Within DFT (r2SCAN), LaYMgIn (No. 216) is found to have a R at λ = 450 nm of 57 %, a R at λ = 550 nm of 60 %, a R at λ = 633 nm of 56 % and a R at λ = 650 nm of 56 %. Within DFT (r2SCAN), Sr$_2$Pd$_2$Al$_3$ (No. 12) is found to have a R at λ = 450 nm of 44 %, a R at λ = 550 nm of 45 %, a R at λ = 633 nm of 55 % and a R at λ = 650 nm of 56 %. Hf$_4$PdAg (No. 123) was studied in DFT (r2SCAN), where its R at λ = 450 nm equals 52 %, its R at λ = 550 nm equals 57 %, its R at λ = 633 nm equals 52 % and its R at λ = 650 nm equals 52 %. Within DFT (r2SCAN), Sr3In4 (Immm) is found to have a R at λ = 450 nm of 51 %, a R at λ = 550 nm of 60 %, a R at λ = 633 nm of 57 % and a R at λ = 650 nm of 57 %. Within DFT (r2SCAN), RhGa (No. 198) is found to have a R at λ = 450 nm of 38 %, a R at λ = 550 nm of 58 %, a R at λ = 633 nm of 60 % and a R at λ = 650 nm of 60 %. Li$_2$MgPd$_2$In$_2$ (No. 166) was studied in DFT (r2SCAN), where its R at λ = 450 nm equals 38 %, its R at λ = 550 nm equals 71 %, its R at λ = 633 nm equals 77 % and its R at λ = 650 nm equals 77 %. Within DFT (r2SCAN), Zr3Pt3In2Al (Amm2) is found to have a R at λ = 450 nm of 50 %, a R at λ = 550 nm of 57 %, a R at λ = 633 nm of 57 % and a R at λ = 650 nm of 56 %. Within DFT (r2SCAN), Ni$_2$PdPt (No. 65) is found to have a R at λ = 450 nm of 63 %, a R at λ = 550 nm of 68 %, a R at λ = 633 nm of 70 % and a R at λ = 650 nm of 71 %. Ba$_3$Au$_4$In$_4$ (No. 217) was studied in DFT (r2SCAN), where its R at λ = 450 nm equals 54 %, its R at λ = 550 nm equals 53 %, its R at λ = 633 nm equals 46 % and its R at λ = 650 nm equals 46 %. Within r²SCAN+rVV10, Ba$_4$AuBi$_2$ (No. 166) is found to have a R at λ = 450 nm of 50 %, a R at λ = 550 nm of 41 %, a R at λ = 633 nm of 34 % and a R at λ = 650 nm of 33 %. Within DFT (r2SCAN), HfZr$_3$Ru$_4$ (No. 166) is found to have a R at λ = 450 nm of 47 %, a R at λ = 550 nm of 49 %, a R at λ = 633 nm of 54 % and a R at λ = 650 nm of 54 %. Within DFT (r2SCAN), CoSi$_2$ (No. 64) is found to have a R at λ = 450 nm of 37 %, a R at λ = 550 nm of 35 %, a R at λ = 633 nm of 37 % and a R at λ = 650 nm of 37 %. Within DFT (r2SCAN), Y$_6$As$_3$TeS$_2$ (No. 12) is found to have a R at λ = 450 nm of 27 %, a R at λ = 550 nm of 20 %, a R at λ = 633 nm of 11 % and a R at λ = 650 nm of 9 %. Within DFT (r2SCAN), LaNiRhIn$_2$ (No. 129) is found to have a R at λ = 450 nm of 48 %, a R at λ = 550 nm of 57 %, a R at λ = 633 nm of 57 % and a R at λ = 650 nm of 57 %. Ti$_2$RuCu (No. 123) was studied in DFT (r2SCAN), where its R at λ = 450 nm equals 46 %, its R at λ = 550 nm equals 48 %, its R at λ = 633 nm equals 52 % and its R at λ = 650 nm equals 53 %. ScPd$_6$As (No. 123) was studied in DFT (r2SCAN), where its R at λ = 450 nm equals 60 %, its R at λ = 550 nm equals 59 %, its R at λ = 633 nm equals 57 % and its R at λ = 650 nm equals 56 %.